{"compound": "Mo8O21", "space_group": "R-3m", "method": "r2SCAN+U", "cell volume V (hexagonal axes, 87 atoms) [Å³]": 1498}
{"compound": "tungsten ruthenium nitride WRu₅N₃", "space_group": "#156", "method": "DFT (r2SCAN)", "cell volume V [Å³]": 101.0, "number of formula units Z": 1}